First-principles data

SrCa₂Mg₆N₆ (#162)
functional: r²SCAN
cell volume V: 202.9 Å³
number of atoms in the cell: 15